Computed values

compound; case; theory; total magnetisation (charge state 0) [μ_B]; total magnetisation (charge state -1) [μ_B]
m-HfO2; Si–Al defect pair (SiHf–AlHf); HSE; 1; 0